PBEsol gives Al2Fe3Mo (No. 156) a formation energy referenced to the P-3m1 phases of Fe2Al and Mo2Al of 74.92 meV/atom, a Poisson's ratio (Voigt–Reuss–Hill average) of 0.328, a longitudinal sound speed in the polycrystalline material of 6.235 km/s, a shear sound speed (polycrystalline) of 3.157 km/s and a Θ_D (elastic) of 454.1 K.